With r2SCAN+rVV10, we obtain for hexagonal GaInAc (space group P63mc) a net magnetic moment of 0.00 μB/formula unit.

Calculations on orthorhombic GaAlNi8Fe6 (space group Cmmm) with HISS (remark: another spin order may be lower) yield a net magnetic moment of 22.29 μB/formula unit.

Calculations on tetragonal CdCuAgSiTe4 (space group I-4) with HSE06+D3 yield a net magnetic moment of 0.00 μB/formula unit.

With r2SCAN, we obtain for tetragonal RuCoN2 (space group I-42d) a net magnetic moment of 0.69 μB/formula unit.

With r2SCAN, we obtain for Zr3Ti5Co2Ag6 (space group I4mm) (remark: doubtful: the cells may be in different spin or electronic states, so their differences needn't come from the stated change; another spin order may be lower) a net magnetic moment of 7.04 μB/formula unit.

With PBEsol, we obtain for Fe6NiPtN2 (space group I4/mmm) (remark: another spin order may be lower) a net magnetic moment of 15.62 μB/formula unit.

With WC, we obtain for hexagonal PdMnGe (space group P-62m) a net magnetic moment of 3.34 μB/formula unit.

With r2SCAN+rVV10, we obtain for rhombohedral CrZnO3 (space group R-3) (remark: another spin order may be lower) a net magnetic moment of 2.0 μB/formula unit.

With r2SCAN+U, we obtain for CoBrCl (space group I212121) a net magnetic moment of 0.00 μB/formula unit.

Calculations on tetragonal Gd2SiMoO8 (space group I-4) with PBEsol (remark: another spin order may be lower) yield a net magnetic moment of 14.00 μB/formula unit.

With r2SCAN, we obtain for hexagonal Zn2PtCa2P3 (space group P63/mmc) a net magnetic moment of 0.00 μB/formula unit.

Calculations on In17TcSe27 (space group P1) with r2SCAN+rVV10 (remark: the magnetic order is undecided) yield a net magnetic moment of 0.00 μB/formula unit.